[SevenNet-l3i5 (machine-learned potential)] CrTa7 (R-3m): cell volume V (hexagonal axes) = 421.5 Å³, number of formula units Z = 3
[PET-OMat-S (machine-learned potential)] Co2La2Mg (P4/mbm): cell volume V = 225.1 Å³, number of atoms in the cell = 10, volume per atom = 22.51 Å³
[r2SCAN meta-GGA] Cd2CaSb2 (P-3m1): cell volume V (5 atoms) = 145.3 Å³
[r2SCAN meta-GGA] Zn3AuCu4 (Pmma): cell volume V = 208.5 Å³, number of atoms in the cell = 16
[DFT (PBE)] NbTa (P4/mmm): cell volume V = 37.12 Å³, number of formula units Z = 1, volume per atom = 18.56 Å³
[revTPSS] RhRu6Ti (Fm-3m): cell volume V (32 atoms) = 438.7 Å³
[r2SCAN+U] V7Ti16CrO40 (P1): cell volume V (64 atoms) = 682.9 Å³
[r2SCAN meta-GGA] Bi4Au2O9 (P-421c): cell volume V = 463.2 Å³, number of formula units Z = 2
[DFT (PBEsol)] Ag2Th (P6/mmm): cell volume V = 65.96 Å³, number of formula units Z = 1
[r2SCAN+rVV10] ZrS2 (P21/m): cell volume V (Z = 2) = 121.6 Å³
[PET-MAD-S 1.6 (machine-learned potential)] La2InTe (Cmcm): cell volume V = 527.4 Å³, number of formula units Z = 4
[optB86b-vdW] Rh2La4Br3 (P-3m1): cell volume V (9 atoms) = 269.4 Å³, volume per atom = 29.93 Å³